Calculated properties

At the r²SCAN with HSE06 band edges level, interstitial H in La4Si2O7Se3 (I41/amd) shows a (+1/-1) CTL above the VBM of 1.96 eV and a (+1/-1) CTL below the CBM of 1.37 eV.
According to DFT (r2SCAN), Rb2SnO2 (rubidium tin oxide) (P2_12_12_1, orthorhombic) has a C44 of 12.5 GPa, a C55 of 9.6 GPa and a C66 of 18.5 GPa.
At the DFT (r2SCAN) level, Ca4MgZnIn2 (R-3m) (remark: metallic, and in good metals electrons carry most of the heat) shows a K/G of 1.56, a compressional wave velocity of 4.28 km/s, a S-wave velocity VS of 2.52 km/s, a Debye-averaged speed of sound of 2.79 km/s, a Debye temp. of 275 K and a κL,min of 0.57 W m-1 K-1.
At the DFT (r2SCAN) level, NdCo2Si2 (neodymium cobalt silicide) (I4/mmm, tetragonal) shows a ΔHf of -0.69 eV atom⁻¹.
According to r²SCAN+rVV10, pilsenite (Bi4Te3) (R-3m) has a distance between nearest bismuth atoms of 3.05 angstrom and a NN Bi–Te separation of 3.08 angstrom.
At the hybrid DFT (HSE06) level, a P interstitial defect in Al7BN8 (Cm, monoclinic) shows a (-1/-3) CTL below the CBM of 0.96 eV.
According to DFT (r2SCAN), Ba2Au6Ga (P-3m1) has a NN Au–Ga separation of 2.71 angstrom and a NN Ba–Au separation of 3.32 angstrom.
At the DFT-LDA level, CsLi2Sb (Amm2) shows an average volume per atom of 29.9 Å³/atom.
At the PET-OMAD-S (machine-learned potential) level, HfNiP (hafnium nickel phosphide) (P-6m2, hexagonal) (ε_biax = +2.4% in the (0001) plane, all other strains zero) shows a lowest zone-centre optic mode frequency (negative when imaginary) of 127.3 cm⁻¹.
According to DFT (r2SCAN), Au14ZnGa (Cmmm) has a (ρλ)_max (worst transport axis) of 11.1 ×10⁻¹⁶ Ω m².
At the DFT (PBEsol) level, CuGa3P2S2 (P-4m2, tetragonal) shows a lowest zone-centre optic mode frequency (negative when imaginary) of 72.81 cm⁻¹.
According to DFT-LDA, LiSrSb (P4/nmm) (remark: doubtful) has a hole effective mass (harmonic mean over directions) of 0.256 m₀.
At the DFT (r2SCAN) level, La2Rh4Ga3 intermetallic (Cmce, orthorhombic) shows an interband contribution to ε2 at 3 eV of 16 and an interband contribution to ε2 at 5 eV of 8.8.
At the r²SCAN+SOC level, hole carriers in Ba2YInO5 (barium yttrium indium oxide) (Cmc2_1, orthorhombic) (remark: The holes are so heavy that they may hop rather than move in bands, which the calculation assumes) shows a maximum power factor divided by relaxation time at room temperature of 4.8 ×10¹⁰ W/(m K² s), a maximum power factor divided by relaxation time at 600 K of 8.0 ×10¹⁰ W/(m K² s) and a maximum power factor divided by relaxation time at 900 K of 8.7 ×10¹⁰ W/(m K² s).
At the r²SCAN+U level, BaNdCo2O5 (P4/mmm) shows a CIE 1976 lightness of 44, a CIELAB a* (+ red, − green) of -6, a yellowness (b*) of -1 and a C* (CIELAB color) of 6.
At the r²SCAN+rVV10 level, La3GaTe2 (Fddd) shows a principal component of the electric field gradient at the gallium site of 0.88 ×10²¹ V/m², a gallium electric field gradient (EFG) asymmetry parameter of 0.78, a Ga quadrupolar coupling magnitude of 3.66 MHz and a position of the highest-frequency peak in the gallium NQR spectrum of 2.01 MHz.
According to DFT (r2SCAN), AsS2SnY4 (Imma, orthorhombic) has a 4d-projected local density of states at the Fermi level per eV per yttrium atom of 0.43, a 5s-projected local density of states at the Fermi level per eV per tin atom of 0.002, a 5p-projected local density of states at the Fermi level per eV per tin atom of 0.28, a 4s-projected local density of states at the Fermi level per eV per arsenic atom of 0.002, a 4p-projected local density of states at the Fermi level per eV per arsenic atom of 0.074 and a 3p-projected local density of states at the Fermi level per eV per sulfur atom of 0.061.
At the r²SCAN+U level, CaYV2O6 (calcium yttrium vanadium oxide) (Pc, monoclinic) shows a principal component of the electric field gradient at the calcium site of -2.24 ×10²¹ V/m², a calcium electric field gradient (EFG) asymmetry parameter of 0.24, a Ca quadrupolar coupling magnitude of 2.21 MHz, a position of the highest-frequency peak in the calcium NQR spectrum of 0.470 MHz, a principal component of the electric field gradient at the yttrium site of -6.74 ×10²¹ V/m² and an yttrium electric field gradient (EFG) asymmetry parameter of 0.40.
According to r²SCAN+rVV10 with HSE06 band edges, F on O's site in anti-Ruddlesden-Popper Ca4Sb2O (I4/mmm) (in the growth that favours it most) (remark: further charges may be stable) has an E_form at the VBM (q = +1) of -1.06 eV.
According to N12, PtCuNi intermetallic (P3m1, trigonal) (remark: doubtful) has a magnetization M of 0.13 μ_B/atom.
According to DFT (r2SCAN), BiIrSe (bismuth iridium selenide) (P2_13, cubic) has an electron DOS effective mass of 1.4 m₀, an electron effective density of states (Nc) at room temperature of 4.1e+19 cm^-3, an E_CB2 − E_CB1 of 0.00 eV, a hole effective mass of 0.41 m₀, a density-of-states mass md* for holes of 2.2 m₀ and an effective DOS Nv (T = 300 K) of 8.3e+19 cm^-3.
According to hybrid DFT (HSE06), HO4ScSe (P-1, triclinic) has a theoretical minimum direct band gap of 5.69 eV and a bandgap calculated with spin–orbit coupling (SOC) of 5.69 eV.
According to DFT (r2SCAN), the 121Sb Mössbauer spectrum of Cu3F12Sb (Im-3m, cubic) has a Sb isomer shift relative to InSb of 9.47 mm/s and a Sb quadrupole interaction eQV_zz of 0.00 mm/s.
According to RPBE, the (110) facet of Ni3Bi2S2 (nickel bismuth sulfide) (I2_13, cubic) has a ΔE_O (RPBE) of 0.68 eV, a ΔE_ads(CO) at the RPBE level of -1.75 eV and a difference in adsorption energy (O minus CO) calculated with the RPBE functional of 2.44 eV.
At the r²SCAN+rVV10 level, the rhombohedral InF3(10-14)/monoclinic HfSe3(10-1) interface shows a work of separation per unit area of 0.75 J/m2, a closest atomic contact across the interface of 2.09 angstrom and an interface dipole potential step ΔV of -0.61 eV.
According to DFT (r2SCAN), Na3BiO4 (sodium bismuth oxide) (P2/c, monoclinic) has a bulk modulus of 69 GPa.
At the hybrid DFT (HSE06) level, CaMnO2 (calcium manganese oxide) (R-3m, rhombohedral) shows a theoretical minimum direct band gap of 4.16 eV.
At the DFT (r2SCAN) level, Pd3Pt2In4 (C2/m) shows a DOS at the Fermi level (SOC included) of 0.28 per eV per atom.
According to r²SCAN+U, Ca2CoNb2O8 (calcium cobalt niobium oxide) (C2/c, monoclinic) has a principal component of the electric field gradient at the calcium site of 4.20 ×10²¹ V/m², a calcium electric field gradient (EFG) asymmetry parameter of 0.71, a Ca quadrupolar coupling magnitude of 4.14 MHz, a position of the highest-frequency peak in the calcium NQR spectrum of 0.840 MHz, a principal component of the electric field gradient at the cobalt site of 8.48 ×10²¹ V/m² and a cobalt electric field gradient (EFG) asymmetry parameter of 0.21.
At the r²SCAN+rVV10 level, Cs4Au2BiAs (cesium gold bismuth arsenide) (Amm2, orthorhombic) shows an As quadrupolar coupling magnitude of 80.0 MHz and a position of the highest-frequency peak in the arsenic NQR spectrum of 40.5 MHz.
According to DFT (r2SCAN), Mn7AuN2 (manganese gold nitride) (P4/mmm, tetragonal) has a net μ_spin (SOC) of 16.92 μB per formula unit.
According to HISS, AlLa2Y intermetallic (I-4m2, tetragonal) has a lowest zone-centre optic mode frequency (negative when imaginary) of -72.94 cm⁻¹.